{"compound": "Co3V", "space_group": "R-3m", "system": "(0001) slab, slab thickness = 8.0 Å", "method": "PBEsol+DMFT", "electronic heat capacity coefficient γ [mJ/(mol K²)]": 25.808}